When monoclinic Ba2AcPaN4 [P2/m, no. 10] is calculated with DFT-r2SCAN, the bare plasma frequency ω_pl is 0.63 eV, the square root of the mean-square Fermi velocity is 2.34 ×10⁵ m/s, the product of resistivity and mean free path is 317 ×10⁻¹⁶ Ω m², the ħω_p,min is 0.48 eV, the plasma frequency along the direction where it is highest is 0.84 eV and the best-axis ρλ is 181 ×10⁻¹⁶ Ω m².
We ran r²SCAN+U on monoclinic InVO3 [Cc, no. 9] and found that its E_f is -2.18 eV per atom.